Computed values

Within r2SCAN+rVV10, rhombohedral In$_{3}$PbNa$_{3}$Br$_{8}$ [R$\bar{3}$m] is found to have an EFG tensor eigenvalue V$_{zz}$ for Na of -0.088 ×10²¹ V/m², a η$_{Q}$(Na) of 0.27, an unsigned quadrupole coupling constant (QCC) of Na of 0.221 MHz, a highest zero-field quadrupole resonance frequency of the Na nuclei of 0.112 MHz, an EFG tensor eigenvalue V$_{zz}$ for Pb of 1.89 ×10²¹ V/m² and a η$_{Q}$(Pb) of 0.00.
Within r2SCAN, YHfPd4Al2 [P-6m2] is found to have an EFG tensor eigenvalue V$_{zz}$ for Y of -5.85 ×10²¹ V/m², a η$_{Q}$(Y) of 0.00, an EFG tensor eigenvalue V$_{zz}$ for Hf of -17.1 ×10²¹ V/m², a η$_{Q}$(Hf) of 0.00, an unsigned quadrupole coupling constant (QCC) of Hf of 1389 MHz and a highest zero-field quadrupole resonance frequency of the Hf nuclei of 298 MHz.
Within r2SCAN, orthorhombic Hf$_{2}$CaN$_{3}$ [Immm] is found to have an EFG tensor eigenvalue V$_{zz}$ for Ca of -1.32 ×10²¹ V/m², a η$_{Q}$(Ca) of 0.76, an unsigned quadrupole coupling constant (QCC) of Ca of 1.30 MHz, a highest zero-field quadrupole resonance frequency of the Ca nuclei of 0.261 MHz, an EFG tensor eigenvalue V$_{zz}$ for Hf of 17.5 ×10²¹ V/m² and a η$_{Q}$(Hf) of 0.38.
Within r2SCAN, NaSr2TeO6 [P21/c] is found to have an EFG tensor eigenvalue V$_{zz}$ for Na of -0.40 ×10²¹ V/m², a η$_{Q}$(Na) of 0.96, an unsigned quadrupole coupling constant (QCC) of Na of 0.999 MHz, a highest zero-field quadrupole resonance frequency of the Na nuclei of 0.570 MHz, an EFG tensor eigenvalue V$_{zz}$ for Sr of -3.61 ×10²¹ V/m² and a η$_{Q}$(Sr) of 0.22.